First-principles data

## K₃V(O₂)₄ (space group I-42m, #121)
r²SCAN results
computed minimum direct band gap: 1.65 eV

## Te3As4 (space group R-3m), +1.2% biaxial strain in the (0001) plane
r2SCAN+D3(BJ) results
ε_⊥ (normal to the (0001) plane): -1.613 %

## Sc₂ZrCu (space group P4/mmm, #123)
r²SCAN results
mean atoms-in-molecules (AIM) charge on Sc: 1.27 e
mean atoms-in-molecules (AIM) charge on Zr: -0.90 e
mean atoms-in-molecules (AIM) charge on Cu: -1.64 e

## K₂TcI₄Cl₂ (space group C2/m, #12)
r2SCAN+rVV10 results
mean atoms-in-molecules (AIM) charge on K: 0.86 e
mean atoms-in-molecules (AIM) charge on Tc: 1.27 e
mean atoms-in-molecules (AIM) charge on I: -0.45 e
mean atoms-in-molecules (AIM) charge on Cl: -0.61 e

## BiInS (space group C2/m, #12), T = 600 K
r2SCAN+rVV10 results
median heat-carrier speed in the most thermally conductive direction: 1.1 km s⁻¹
median heat-carrier lifetime in the most thermally conductive direction: 12 ps

## Ag₂GaAlO₄ (space group P-3m1, #164), n-type carriers
HSE06 + spin-orbit coupling results
Seebeck coefficient S at room temperature and doping concentration 1e+18 cm⁻³: -396 μV/K
Seebeck coefficient S at room temperature and doping concentration 1e+19 cm⁻³: -206 μV/K
Seebeck coefficient S at room temperature and doping concentration 1e+20 cm⁻³: -66 μV/K

## SrZnOTe (space group P6₃mc, #186)
r²SCAN results
frequency of the strongest Raman-active phonon: 155 cm-1
strongest Raman peak area as % of total spectral area: 27
absolute Raman scattering efficiency of the strongest line: 140 ×10⁻⁹ per cm per sr
differential Raman cross section per unit volume summed over all lines: 540 ×10⁻⁹ per cm per sr
mean ε_∞: 5.45

## tetragonal Mg₂CoH₅, positive charge carriers (holes)
r2SCAN + spin-orbit coupling results
remark: The undoped crystal's own electrons and holes change the coefficient by 10 μV/K or more up to 10¹⁹ per cm³ at 600 K and up to 10²⁰ at 900 K, and the second set's often at heavier doping and lower temperature too. Those values, of which some even have their sign reversed, hang on the gap, and on giving electrons and holes the same relaxation time. r2SCAN usually makes a gap too narrow. HSE06 gives these bands a gap of 1.32 eV
Seebeck coefficient S at T = 900 K and doping concentration 1e+18 cm⁻³: -160 μV/K
Seebeck coefficient S at T = 900 K and doping concentration 1e+19 cm⁻³: -104 μV/K
Seebeck coefficient S at T = 900 K and doping concentration 1e+20 cm⁻³: 238 μV/K
Seebeck coefficient S at T = 900 K and doping concentration 1e+21 cm⁻³: 145 μV/K